r2SCAN+D3(BJ)+SOC gives the (11-20) surface of ZrPdAg (P63/mmc) (9.4 Å film) (remark: doubtful: it includes the strain energy of another functional's geometry) a surface energy per unit area of 1.84 J/m^2.